DFT results

r2SCAN+rVV10 gives CsSbCl₄F₂ (#84) a convex hull distance ΔE_hull of 56 meV/atom, an atomization energy per atom of 3.15 eV per atom, a theoretical density of 2.78 g/cm3 and a formation energy with SOC of -1.816 eV per atom.